crystal & space group & functional & remark & result \\
\hline
In4 Mg1 Ti2 & I4/mmm, no. 139 & DFT-r2SCAN & - & energy above hull 83 meV/atom; cohesive energy 3.10 eV/atom; states at Fermi level 0.35 per eV per atom; unenhanced Sommerfeld coefficient 5.81 mJ/(mol K²); density 6.21 g/cm³ \\
P4 Sc3 Ti1 & Cmmm, no. 65 & DFT-r2SCAN & - & energy above hull 32 meV/atom; cohesive energy 5.35 eV/atom; states at Fermi level 0.27 per eV per atom; unenhanced Sommerfeld coefficient 5.04 mJ/(mol K²); density 3.57 g/cm³ \\
Pt1 Te6 V2 & C2/m, no. 12 & r2SCAN+rVV10 & - & energy above hull 191 meV/atom; cohesive energy 3.76 eV/atom; states at Fermi level 0.25 per eV per atom; unenhanced Sommerfeld coefficient 5.22 mJ/(mol K²); density 7.67 g/cm³; formation energy with spin-orbit coupling -0.302 eV/atom \\
As2 Hf1 P2 Ti3 & P3m1, no. 156 & DFT-r2SCAN & - & energy above hull 5 meV/atom; cohesive energy 5.38 eV/atom; states at Fermi level 0.35 per eV per atom; unenhanced Sommerfeld coefficient 6.56 mJ/(mol K²); density 6.57 g/cm³; formation energy with spin-orbit coupling -1.261 eV/atom \\
Au4 Cu2 Ge1 & Cmmm, no. 65 & DFT-r2SCAN & - & energy above hull 95 meV/atom; cohesive energy 3.57 eV/atom; states at Fermi level 0.33 per eV per atom; unenhanced Sommerfeld coefficient 5.39 mJ/(mol K²); density 14.21 g/cm³; formation energy with spin-orbit coupling 0.051 eV/atom \\
Ag3 Br8 Ir1 & R-3m, no. 166 & r2SCAN+rVV10 & - & energy above hull 1 meV/atom; cohesive energy 2.77 eV/atom; states at Fermi level 0.85 per eV per atom; unenhanced Sommerfeld coefficient 23.9 mJ/(mol K²); density 5.98 g/cm³; formation energy with spin-orbit coupling -0.360 eV/atom \\
Ni15 Rh1 Zn4 & P4/mmm, no. 123 & DFT-r2SCAN & - & energy above hull 37 meV/atom; cohesive energy 4.14 eV/atom; states at Fermi level 0.69 per eV per atom; unenhanced Sommerfeld coefficient 32.6 mJ/(mol K²); density 9.31 g/cm³ \\
O6 Pt1 Ra2 Y1 & Fm-3m, no. 225 & DFT-r2SCAN & - & energy above hull 0.0 meV/atom; cohesive energy 5.41 eV/atom; states at Fermi level 0.54 per eV per atom; unenhanced Sommerfeld coefficient 12.8 mJ/(mol K²); density 9.15 g/cm³; formation energy with spin-orbit coupling -2.453 eV/atom \\
Ag5 Bi1 Se5 & C2/m, no. 12 & DFT-r2SCAN & - & energy above hull 82 meV/atom; cohesive energy 2.77 eV/atom; states at Fermi level 0.37 per eV per atom; unenhanced Sommerfeld coefficient 9.6 mJ/(mol K²); density 7.37 g/cm³; formation energy with spin-orbit coupling -0.087 eV/atom \\
CrMn2Fe4 & P1 & DFT-r2SCAN & - & energy above hull 85 meV/atom; cohesive energy 4.00 eV/atom; states at Fermi level 0.54 per eV per atom; unenhanced Sommerfeld coefficient 8.96 mJ/(mol K²); density 7.36 g/cm³ \\
Ba3Sr2Ga2 & C2/m & DFT-r2SCAN & - & energy above hull 53 meV/atom; cohesive energy 2.44 eV/atom; states at Fermi level 0.74 per eV per atom; unenhanced Sommerfeld coefficient 12.18 mJ/(mol K²); density 3.85 g/cm³ \\
P2 Pu1 Th1 & R-3m, no. 166 & DFT-r2SCAN & - & energy above hull 0.0 meV/atom; cohesive energy 5.67 eV/atom; states at Fermi level 0.23 per eV per atom; unenhanced Sommerfeld coefficient 2.12 mJ/(mol K²); density 9.12 g/cm³; formation energy with spin-orbit coupling -1.680 eV/atom \\
Er2 Pt1 & Pnma, no. 62 & DFT-r2SCAN & 4f levels left out & energy above hull 0.0 meV/atom; states at Fermi level 0.83 per eV per atom; unenhanced Sommerfeld coefficient 5.91 mJ/(mol K²); density 12.25 g/cm³; formation energy with spin-orbit coupling -1.078 eV/atom \\
Cd1 Pt2 Sr2 & Immm, no. 71 & DFT-r2SCAN & - & energy above hull 1 meV/atom; cohesive energy 4.02 eV/atom; states at Fermi level 0.45 per eV per atom; unenhanced Sommerfeld coefficient 5.25 mJ/(mol K²); density 9.04 g/cm³; formation energy with spin-orbit coupling -0.775 eV/atom \\
Ni1 Si1 Zr1 & Pnma, no. 62 & DFT-r2SCAN & - & energy above hull 0.0 meV/atom; cohesive energy 5.94 eV/atom; states at Fermi level 0.16 per eV per atom; unenhanced Sommerfeld coefficient 1.11 mJ/(mol K²); density 6.63 g/cm³ \\
Au4 Cu3 Ga2 & C2/m, no. 12 & DFT-r2SCAN & - & energy above hull 45 meV/atom; cohesive energy 3.53 eV/atom; states at Fermi level 0.29 per eV per atom; unenhanced Sommerfeld coefficient 6.12 mJ/(mol K²); density 13.74 g/cm³; formation energy with spin-orbit coupling -0.091 eV/atom \\
Si3 Sr5 & I4/mcm, no. 140 & DFT-r2SCAN & - & energy above hull 1 meV/atom; cohesive energy 3.36 eV/atom; states at Fermi level 0.30 per eV per atom; unenhanced Sommerfeld coefficient 5.60 mJ/(mol K²); density 3.36 g/cm³ \\
Ag3 Ga2 Sr1 & P6/mmm, no. 191 & DFT-r2SCAN & - & energy above hull 68 meV/atom; cohesive energy 2.91 eV/atom; states at Fermi level 0.42 per eV per atom; unenhanced Sommerfeld coefficient 5.88 mJ/(mol K²); density 7.31 g/cm³ \\
Ca2 Co1 Rh1 Sn4 & Amm2, no. 38 & DFT-r2SCAN & - & energy above hull 55 meV/atom; cohesive energy 3.92 eV/atom; states at Fermi level 0.42 per eV per atom; unenhanced Sommerfeld coefficient 7.84 mJ/(mol K²); density 6.83 g/cm³; formation energy with spin-orbit coupling -0.498 eV/atom \\
In1 P2 S3 Y6 & C2/m, no. 12 & DFT-r2SCAN & - & energy above hull 81 meV/atom; cohesive energy 5.40 eV/atom; states at Fermi level 0.29 per eV per atom; unenhanced Sommerfeld coefficient 8.2 mJ/(mol K²); density 4.80 g/cm³ \\
ZrBeHg & Cmcm & DFT-r2SCAN & - & energy above hull 0.0 meV/atom; cohesive energy 3.56 eV/atom; states at Fermi level 0.37 per eV per atom; unenhanced Sommerfeld coefficient 2.64 mJ/(mol K²); density 9.66 g/cm³; formation energy with spin-orbit coupling -0.284 eV/atom \\
Ba1 Ir2 Zn5 & Immm, no. 71 & DFT-r2SCAN & - & energy above hull 85 meV/atom; cohesive energy 3.23 eV/atom; states at Fermi level 0.41 per eV per atom; unenhanced Sommerfeld coefficient 7.76 mJ/(mol K²); density 8.63 g/cm³; formation energy with spin-orbit coupling -0.262 eV/atom \\
Au1 In1 Sc1 & P-62c, no. 190 & DFT-r2SCAN & - & energy above hull 0.0 meV/atom; cohesive energy 4.03 eV/atom; states at Fermi level 0.28 per eV per atom; unenhanced Sommerfeld coefficient 2.01 mJ/(mol K²); density 9.69 g/cm³; formation energy with spin-orbit coupling -0.777 eV/atom \\
ordered AgTe0.5Se0.5 & P1, no. 1 & r2SCAN+rVV10 & - & energy above hull 96 meV/atom; cohesive energy 2.88 eV/atom; states at Fermi level 0.53 per eV per atom; unenhanced Sommerfeld coefficient 2.48 mJ/(mol K²); density 6.74 g/cm³; formation energy with spin-orbit coupling 0.004 eV/atom \\